| compound | space group | functional | fractional change in magnetic moment per fractional change in volume | bulk modulus (K) [GPa] |
|---|---|---|---|---|
| Cu₄LaSr₂O₈ | Cmmm, No. 65 | DFT (r2SCAN) | 0.70 | 118 |